Simulation summary

Q: What does r²SCAN give for Sc4Sb2N (I4/mmm, #139)?
A: The states at the Fermi level per eV per atom of its element (Sc 3d) is 1.17, the states at the Fermi level per eV per atom of its element (Sb 5s) is 0.006, the states at the Fermi level per eV per atom of its element (Sb 5p) is 0.10 and the states at the Fermi level per eV per atom of its element (N 2p) is 0.071.

Task: estimate the r²SCAN result for MnAlF5 (Immm, #71) ((100) in-plane biaxial strain of +0.8%) (remark: without LO-TO splitting).
Answer: highest zone-center phonon frequency 693 cm-1

Task: estimate the r²SCAN result for rhombohedral perovskite HgTiO3 (R3c, #161).
Answer: density 8.54 g/cm³, energy above competing phases 71 meV/atom and cohesive energy 4.82 eV/atom

Task: estimate the HSE12 result for ScPtPdIn (F-43m, #216).
Answer: volume 17.5 Å³/atom

Task: estimate the r2SCAN with HSE06 band edges result for interstitial Li in Lu2O3 (Ia-3) (in the growth that favours it most).
Answer: formation energy with Fermi level in mid gap -0.75 eV

Task: estimate the r2SCAN+rVV10 result for KIBr (C2/m, #12).
Answer: electron density of states mass 2.9 m_e, effective density of conduction states at 300 K 1.3e+20 per cm³, distance to the next conduction band 2.44 eV, hole mass 2.1 m_e, hole density of states mass 6.2 m_e and effective density of valence states at 300 K 3.9e+20 per cm³

Q: What does r²SCAN give for Mg5PdAu4 (P4/mmm, #123)?
A: The mean Bader charge (Mg) is 1.61 e, the mean Bader charge (Pd) is -1.62 e and the mean Bader charge (Au) is -1.61 e.

Task: estimate the r²SCAN result for RbTlRhF6 (P312, #149).
Answer: calculated band gap 0.33 eV

Q: What does r²SCAN give for Zn3TeS2 (Cc, #9)?
A: The nearest neighbours (Zn–S) is 2.34 Å and the nearest neighbours (Zn–Te) is 2.59 Å.

Q: What does r²SCAN give for Ti2AlSb3 (P-4m2, #115)?
A: The states at the Fermi level per eV per atom of its element (Ti 3d) is 0.88, the states at the Fermi level per eV per atom of its element (Al 3p) is 0.22, the states at the Fermi level per eV per atom of its element (Sb 5s) is 0.008 and the states at the Fermi level per eV per atom of its element (Sb 5p) is 0.15.

Task: estimate the HSE result for the (11-20) facet of CaCoNi2Ga4 (R-3m, #166) (10.0-Å-thick slab).
Answer: calculated band gap 0.00 eV

Task: estimate the r2SCAN+rVV10 result for Zr2Pt2Se5Te3 (Pm) (+1.6% uniaxial strain along [100]).
Answer: calculated band gap 0.00 eV

Q: What does r²SCAN give for PdCu3Au2 (Cmmm, #65)?
A: The states at the Fermi level is 0.25 per eV per atom.

Task: estimate the r2SCAN+rVV10 shifted to the HSE06 gap result for CsRbKSb (P-3m1, #164).
Answer: calculated onset above band gap 0.31 eV, onset of direct absorption at 10 per μm 1.79 eV, direct absorption at 589 nm 35 per μm and efficiency of an ideal solar cell 0.5 μm thick by direct absorption 21.6 %

Task: estimate the r2SCAN+rVV10 result for KBiTeS (P21/m, #11).
Answer: shear modulus 21 GPa and Young's modulus 51 GPa

Task: estimate the the study of doping limits (r2SCAN+rVV10, against HSE06's band edges) result for K3GaTe3 (P21/c, #14).
Answer: n-type doping limit below the conduction-band bottom 0.30 eV

Q: What does GGA-PBEsol give for ZrTiSi (P4/nmm, #129)?
A: The lowest optical phonon at the zone centre (negative if imaginary) is 144.2 cm⁻¹, the resistivity from phonons at 300 K (in the basal plane) is 29.29 μΩ cm, the resistivity from phonons at 300 K (along c) is 64.78 μΩ cm, the electron-phonon coupling constant λ is 0.419 and the electrons' mean free path at 300 K is 3.591 nm.

Q: What does GGA-PBEsol give for the (001) surface of NiTe (P4/nmm) (no spin)?
A: The surface energy is 0.22 J/m2.

Task: estimate the r2SCAN with HSE06 band edges result for ZrOs2/SiGe(001) (remark: this method failed its lab check).
Answer: electron barrier 0.52 eV and hole barrier 0.51 eV

Task: estimate the r2SCAN+U result for AlCrF6 (Fm-3m).
Answer: energy above hull 28 meV/atom and density 3.16 g/cm³

Q: What does r²SCAN give for Y2ScGa9 (P4/mmm)?
A: The resistivity times mean free path along worst axis is 11.1 ×10⁻¹⁶ Ω m².

Q: What does r²SCAN give for SrPt2Ge2 (P4/nmm, #129)?
A: The permittivity at 633 nm (ε1) is -11 and the permittivity at 633 nm (ε2) is 13.

Task: estimate the r²SCAN result for Sc3RuSi3 (Pnma).
Answer: elastic constant (C44) 90.5 GPa, elastic constant (C55) 94.6 GPa and elastic constant (C66) 84.6 GPa

Q: What does r²SCAN give for LaMg2Pd2Sn2 (R-3m, #166)?
A: The field gradient Vzz (La) is 1.46 ×10²¹ V/m², the field gradient's asymmetry (La) is 0.00, the quadrupole coupling size (La) is 7.25 MHz, the highest NQR line (La) is 1.55 MHz, the field gradient Vzz (Mg) is 0.80 ×10²¹ V/m² and the field gradient's asymmetry (Mg) is 0.00.

Q: What does HSE give for Bi4CoAl7O18 (P2, #3)?
A: The calculated band gap is 3.84 eV.

Task: estimate the r2SCAN+rVV10 result for P63/mmc Ti2AlN(0001) on P63/mmc Al5C3N(0001).
Answer: shortest distance across 2.49 Å and interface dipole 2.06 eV

Task: estimate the r²SCAN result for GeSiON2 (Cm, #8).
Answer: r2SCAN gap without the coupling 4.21 eV

Task: estimate the DFT-LDA result for Rb2K2CdBi2 (R-3m, #166) (remark: doubtful: it includes the strain energy of another functional's geometry).
Answer: formation energy -0.35 eV/atom

Task: estimate the r²SCAN result for EuNi2B2C (I4/mmm).
Answer: interband ε2 (3 eV) 12 and interband ε2 (5 eV) 5.0

Task: estimate the r²SCAN result for Cu2SiSeS2 (Imm2, #44).
Answer: hole mass (along a) 0.37 m_e, hole mass (along c) 1.3 m_e and hole mass (along b) 15 m_e

Q: What does r2SCAN with HSE06 band edges give for ZrN/ZnTe(110) (remark: this method failed a lab check: a barrier's change between two contacts on one III–V crystal; this method failed a lab check: a barrier's change between two nitrides or other such compounds on Si or Ge)?
A: The electron barrier is 1.08 eV and the hole barrier is 0.874 eV.

Q: What does r²SCAN give for KNaGeO3 (Pna21, #33)?
A: The nearest neighbours (Ge–O) is 1.71 Å, the nearest neighbours (Na–O) is 2.24 Å and the nearest neighbours (K–O) is 2.79 Å.